Computed values

Within r²SCAN with HSE06 band edges, a-Al2O3 with a largely disordered LaW metal gate, with 4.5 O/nm² at the interface (remark: a learned potential made the glass; doubtful) is found to have a Schottky barrier height for holes of 5.416 eV.
a-ZrO2 with a crystalline Hf3ScN4 metal gate, with 2 O/nm² at the interface was studied in r²SCAN with HSE06 band edges (remark: a learned potential made the glass; doubtful), where its Schottky barrier height for holes equals 4.075 eV.
Within r²SCAN with hybrid band edges, amorphous Ba0.8Ga0.2O0.94N0.1 on 4H-SiC (remark: a learned potential made the glass) is found to have a valence band offset (semiconductor relative to the insulator) of 0.433 eV.
Within r²SCAN with HSE06 band edges, a-SiO2 with a Nb3Zr metal gate (remark: a learned potential made the glass; doubtful) is found to have a Schottky barrier height for holes of 5.57 eV.